Calculated properties

Calculations on Ru1 Sn3 Sr1 [I4mm] with r2SCAN+SOC yield a cell volume of 258.9 Å³ and a number of atoms in the cell of 10.
Calculations on tantalum tetratelluride [P4/mcc] with DFT (PBE) yield a cell volume (Z = 2) of 305.0 Å³.
With DFT (r2SCAN), we obtain for Ge3 Ni1 Pr1 [Cmmm] a cell volume (20 atoms) of 378.6 Å³ and a volume per atom of 18.93 Å³.
Calculations on Cd2 Hg1 S1 Se2 [P$\bar{3}$m1] with DFT (LDA) yield a cell volume (6 atoms) of 125.4 Å³.
Calculations on Cu1 S2 Tl1 [P$\bar{4}$m2] with WC yield a cell volume of 89.19 Å³ and a number of formula units Z of 1.
Calculations on Fe3Si [Pm-3m] with DFT (r2SCAN) yield a cell volume (4 atoms) of 46.47 Å³.
Calculations on Br1 F5 Y2 [P2$_{1}$/c] with DFT (r2SCAN) yield a cell volume (Z = 4) of 487.0 Å³ and a volume per atom of 15.22 Å³.
With DFT (PBEsol), we obtain for Heusler LiPd$_{2}$Ge [Fm$\bar{3}$m] a cell volume (16 atoms) of 215.0 Å³.